When half-Heusler ScPtSb is calculated with DFT-r2SCAN, the hull distance is 0.0 meV atom⁻¹, the energy of cohesion is 5.39 eV atom⁻¹, the ρ is 9.38 g/cm3 and the E_form (SOC) is -1.291 eV atom⁻¹.

When Bi2CuO3(SO4) [C2/c] is calculated with r²SCAN+U, the hull distance is 0.0 meV atom⁻¹, the ρ is 6.90 g/cm3 and the E_form (SOC) is -1.359 eV atom⁻¹.

As measured, LuF3 (Pnma) has a density of 8.44 g/cm³. We ran DFT-r2SCAN on LuF3 (lutetium fluoride) [#221] and found that its hull distance is 79 meV atom⁻¹, its energy of cohesion is 6.05 eV atom⁻¹ and its ρ is 4.96 g/cm3.

When Ag1 Cr1 S2 Se2 Sn1 [#44] is calculated with DFT-r2SCAN, the hull distance is 12 meV atom⁻¹, the energy of cohesion is 3.54 eV atom⁻¹, the ρ is 5.34 g/cm3 and the E_form (SOC) is -0.594 eV atom⁻¹.

We ran r²SCAN+rVV10 on Ba1 Br6 Dy1 Rb1 [#163] (remark: 4f levels left out) and found that its hull distance is 65 meV atom⁻¹ and its ρ is 3.98 g/cm3.

We ran r²SCAN+U on Rb2NaMoOF5 [Fmm2] and found that its hull distance is 48 meV atom⁻¹ and its ρ is 4.20 g/cm3.

We ran r²SCAN+rVV10 on K1 Rh1 Te2 [#164] and found that its hull distance is 5 meV atom⁻¹, its energy of cohesion is 3.68 eV atom⁻¹, its ρ is 5.94 g/cm3 and its E_form (SOC) is -0.732 eV atom⁻¹.

We ran DFT-r2SCAN on BaP3NO11 [P21/c] and found that its hull distance is 41 meV atom⁻¹, its energy of cohesion is 5.02 eV atom⁻¹ and its ρ is 2.68 g/cm3.